Computed values

triclinic RbCuInBr6 [P1] / r2SCAN+rVV10 / electron effective mass m*: 19.00 mₑ
tetragonal Hf3Pt4Bi2Sb2 [I-42m] / DFT (r2SCAN) / Pugh ratio (K/G): 2.46 / compressional wave velocity: 3.83 km/s / transverse speed of sound: 1.97 km/s / mean sound speed: 2.21 km/s / characteristic Debye temperature Θ: 229 K / κ_min: 0.52 W m⁻¹ K⁻¹
(010)-oriented monoclinic CuCdAlS3 surface [Cm], t_film = 3.8 Å / DFT-PBEsol / E_surf: 0.43 J m-2
CaCrMnC2 [I-4m2] / DFT (r2SCAN) / cell volume per atom: 13.0 Å³/atom
hexagonal BaZnBe2O4 [P-62c] / DFT (r2SCAN) / m*_DOS (electrons): 0.60 mₑ / 300 K effective density of conduction-band states NC: 1.2e+19 cm^-3 / E_CB2 − E_CB1: 0.25 eV / hole effective mass mh*: 1.5 mₑ / valence-band density-of-states effective mass: 2.3 mₑ / effective density of states for holes at T = 300 K: 8.7e+19 cm^-3
tetragonal Cs2RbSn2Br7 [I4/mmm] / r2SCAN+rVV10 shifted to the HSE06 gap / static refractive index n(0): 2.22 / high-frequency dielectric constant: 4.94 / refractive index n (λ = 589 nm): 2.46 / long-wavelength birefringence: 0.259 / Δn(589 nm): 0.236 / direct absorption onset at α = 1 μm⁻¹: 1.34 eV
LaNbGe [P4/nmm] / DFT (r2SCAN) / modulus of elasticity in shear: 39.4 GPa / E: 100 GPa / Poisson's coefficient ν: 0.27 / calculated density: 7.07 g/cm3 / modulus of hydrostatic compression: 71.2 GPa / universal anisotropy: 1.0
monoclinic LiBaCrF6 [P2_1/c] / r2SCAN+U / n(Ba 5p) per atom summed over filled states: 6.0 / occupied Ba 5p band centre relative to the VBM: -10.59 eV / n(Cr 3d) per atom summed over filled states: 3.9 / occupied Cr 3d band centre relative to the VBM: -2.04 eV / n(F 2p) per atom summed over filled states: 5.7 / occupied F 2p band centre relative to the VBM: -3.59 eV
InGaZnO4 glass, V_In, site-averaged / DFT (r2SCAN) (remark: the same calculation in HSE06 failed its lab check; a learned potential made the glass) / ε(-/2-) − Ev: 1.13 eV / ε(2-/3-) − Ev: 0.80 eV / ε(-/3-) − Ev: 0.97 eV
tetragonal Sr4Bi2O [I4/mmm], free holes / HSE06 + spin-orbit coupling / maximum S²σ/τ at 300 K: 4.7 ×10¹⁰ W/(m K² s) / maximum S²σ/τ at 600 K: 13 ×10¹⁰ W/(m K² s) / maximum S²σ/τ at 900 K: 20 ×10¹⁰ W/(m K² s)
triclinic HgHCl [P1] / r2SCAN+D3(BJ) / bulk modulus B0: 8 GPa
Sc(OH)Br2·5H2O [P-1] / r2SCAN+rVV10 / bulk modulus B0: 23 GPa
rhombohedral LiSnAs [R-3m], -2% (10-10) biaxial strain / LAK / calculated band gap: 0.00 eV
hexagonal Na6MgS4 [P6_3mc], Na_i, growth conditions giving the lowest defect formation energy / r2SCAN with HSE06 band edges / formation energy at the VBM for charge state +1: -2.29 eV / formation energy at the VBM for charge state 0: 1.21 eV
tetragonal Sr5Rh2Ag [I4/mcm] / DFT (r2SCAN) / imaginary part of the dielectric constant due to interband transitions at 0.5 eV: 47 / imaginary part of the dielectric constant due to interband transitions at 0.75 eV: 33 / imaginary part of the dielectric constant due to interband transitions at 1 eV: 27 / imaginary part of the dielectric constant due to interband transitions at 1.25 eV: 21 / imaginary part of the dielectric constant due to interband transitions at 1.5 eV: 17 / imaginary part of the dielectric constant due to interband transitions at 2 eV: 14
NaMgBi [P4/nmm] / r2SCAN+rVV10 / hydrostatic pressure coefficient of the energy gap: 107 meV/GPa / calculated band gap volume deformation potential: -2.93 eV / calculated change in the smallest direct energy gap per unit volumetric strain: -3.01 eV / modulus of hydrostatic compression: 27.4 GPa
orthorhombic Ca6Ag2In [Immm] / DFT (r2SCAN) / ρλ along the worst axis: 52.7 ×10⁻¹⁶ Ω m²
monoclinic BaCu3As2 [C2/m] / DFT (r2SCAN) / n(As 4p) per atom summed over filled states: 4.4 / centroid of the occupied As 4p PDOS (EF = 0): -3.11 eV
tetragonal AlMoO(PO4)2 [P4/ncc], temp. 300 K / r2SCAN+U / median mean free path (MFP) of heat-conducting phonons: 3.7 nm / median vg of heat-carrying phonons: 2.4 km/s / thermal-conductivity-weighted median phonon lifetime: 2.0 ps
VFeCu [Cmcm] / DFT (r2SCAN) / Fermi-level density of states: 0.58 per eV per atom
monoclinic CaPTe3 [P2_1/c] / r2SCAN+rVV10 / n(P 3p) per atom summed over filled states: 3.2 / occupied P 3p band centre relative to the VBM: -5.53 eV / n(Te 5s) per atom summed over filled states: 1.9 / occupied Te 5s band centre relative to the VBM: -10.42 eV / n(Te 5p) per atom summed over filled states: 4.5 / occupied Te 5p band centre relative to the VBM: -1.97 eV
CsGaPH [P3m1] / DFT (r2SCAN) / heat of formation: -0.44 eV per atom
orthorhombic Hf5Pd [Cmmm], uniaxial strain ∥ [100]: +0.5% / PET-OMAD-S (machine-learned potential) / cell volume per atom: 20.2 Å³/atom
Pb2Pt3O8 [C2/m] / r2SCAN+rVV10 / E_hull: 59 meV atom⁻¹ / energy of cohesion: 4.51 eV per atom / calculated density: 9.97 g/cm3 / formation energy per atom including spin-orbit coupling: -0.841 eV per atom